Crystal, Symmetry, Functional, Result
SrMg₂, "Fd3̄m, No. 227", r2SCAN, nearest-neighbour Mg–Mg distance 3.22 angstrom; NN Sr–Mg separation 3.78 angstrom
Mg₂Pt₄Zn₃, "C2/m, No. 12", r2SCAN, nearest-neighbour Zn–Zn distance 2.51 angstrom; NN Pt–Zn separation 2.64 angstrom; NN Mg–Pt separation 2.68 angstrom
Sc₂Au, "P6̄2m, No. 189", r2SCAN, NN Sc–Au separation 2.64 angstrom
C5H5BrCuIN2, P21/c, r2SCAN+rVV10, NN Cu–I separation 2.60 angstrom
NiPd₃, "Pmm2, No. 25", r2SCAN, NN Ni–Pd separation 2.67 angstrom; nearest-neighbour Pd–Pd distance 2.67 angstrom
Cs₂Fe(SO₄)₂·2H₂O, "P1̄, No. 2", r2SCAN+U, NN H–O separation 0.97 angstrom; NN S–O separation 1.46 angstrom; NN Fe–O separation 2.09 angstrom; NN Cs–O separation 3.11 angstrom
TiTa₂Mo, "P4/mmm, No. 123", r2SCAN, NN Ta–Mo separation 2.76 angstrom; NN Ti–Ta separation 2.87 angstrom
thallium(III) arsenate (TlAsO₄), "Cmcm, No. 63", r2SCAN, NN As–O separation 1.68 angstrom; NN Tl–O separation 2.15 angstrom
strontium yttrium ruthenate (Sr₂YRuO₆), "Fm3̄m, No. 225", r2SCAN, NN Ru–O separation 1.93 angstrom; NN Y–O separation 2.18 angstrom; NN Sr–O separation 2.91 angstrom
Ag4SbSe5, I4/m, r2SCAN, NN Ag–Se separation 2.71 angstrom; NN Sb–Se separation 2.76 angstrom
SrCu₈As₄, "I4/m, No. 87", r2SCAN, NN Cu–As separation 2.42 angstrom; NN Sr–As separation 3.32 angstrom
Mg₃CoPd₁₂, "P4/mmm, No. 123", r2SCAN, NN Co–Pd separation 2.71 angstrom; nearest-neighbour Pd–Pd distance 2.71 angstrom; NN Mg–Pd separation 2.76 angstrom
sodium lanthanum titanate (NaLaTi₂O₆), "Pmn2₁, No. 31", r2SCAN, NN Ti–O separation 1.90 angstrom; NN Na–O separation 2.39 angstrom; NN La–O separation 2.45 angstrom
C10H9N, P21/c, r2SCAN+rVV10, NN C–H separation 1.08 angstrom; NN C–N separation 1.31 angstrom; nearest-neighbour C–C distance 1.37 angstrom
ScCrRh₂, "P4/mmm, No. 123", r2SCAN, NN Cr–Rh separation 2.70 angstrom; NN Sc–Rh separation 2.70 angstrom
TaPd₉Al₂, "P4/mmm, No. 123", r2SCAN, NN Pd–Al separation 2.68 angstrom; nearest-neighbour Pd–Pd distance 2.74 angstrom; NN Ta–Pd separation 2.74 angstrom
Sr₄ZrTi₃O₁₂, "P4/mmm, No. 123", r2SCAN, NN Ti–O separation 1.92 angstrom; NN Zr–O separation 1.99 angstrom; NN Sr–O separation 2.75 angstrom
NaPuAsO, "P4/nmm, No. 129", r2SCAN, NN Pu–O separation 2.32 angstrom; nearest-neighbour Na–Na distance 2.79 angstrom; NN Na–As separation 2.90 angstrom
C16H10F6N2O2Pd, P-1, r2SCAN+rVV10, NN H–C separation 1.08 angstrom; NN C–O separation 1.29 angstrom; NN C–F separation 1.34 angstrom; NN N–C separation 1.35 angstrom; NN Pd–O separation 1.99 angstrom
MgRh2Al, P4/mmm, r2SCAN, NN Rh–Al separation 2.57 angstrom; NN Mg–Rh separation 2.68 angstrom
Ba3SrP2N6, P-3m1, r2SCAN, NN P–N separation 1.58 angstrom; NN Sr–N separation 2.56 angstrom; NN Ba–N separation 2.75 angstrom
MgFeCrO₄, "P4₁22, No. 91", r2SCAN+U, NN Fe–O separation 1.90 angstrom; NN Cr–O separation 1.97 angstrom; NN Mg–O separation 2.05 angstrom
NbSeI₃, "C2/c, No. 15", r2SCAN+rVV10, nearest-neighbour Se–Se distance 2.33 angstrom; NN Nb–Se separation 2.58 angstrom; NN Nb–I separation 2.77 angstrom
BaLaTe₂, "R3̄m, No. 166", r2SCAN+rVV10, NN La–Te separation 3.27 angstrom; NN Ba–Te separation 3.45 angstrom
Sr₂Pt₄Al₅, "Fmmm, No. 69", r2SCAN, NN Pt–Al separation 2.42 angstrom; NN Sr–Pt separation 3.37 angstrom
Tl₂BaO₂, "R3̄m, No. 166", r2SCAN+rVV10, NN Tl–O separation 2.61 angstrom; NN Ba–O separation 2.67 angstrom
MnCo₄Ge₆, "I4̄2m, No. 121", r2SCAN, NN Co–Ge separation 2.27 angstrom; NN Mn–Co separation 2.81 angstrom
CaLu2O4, Pnma, r2SCAN, NN Lu–O separation 2.14 angstrom; NN Ca–O separation 2.47 angstrom
L10 PdPt, -, r2SCAN, nearest-neighbour Pd–Pd distance 2.77 angstrom; nearest-neighbour Pt–Pt distance 2.77 angstrom
BaGaGe, "P6₃/mmc, No. 194", r2SCAN, NN Ga–Ge separation 2.53 angstrom; NN Ba–Ga separation 3.44 angstrom; NN Ba–Ge separation 3.47 angstrom
Ba₃Sr₃Zn₄, "Amm2, No. 38", r2SCAN, nearest-neighbour Zn–Zn distance 2.50 angstrom; NN Sr–Zn separation 3.37 angstrom; NN Ba–Zn separation 3.60 angstrom
C₁₆H₁₉BrFeO₃, "P2₁, No. 4", r2SCAN+rVV10, NN H–C separation 1.08 angstrom; NN C–O separation 1.41 angstrom; nearest-neighbour C–C distance 1.42 angstrom; NN C–Br separation 1.89 angstrom; NN Fe–C separation 1.98 angstrom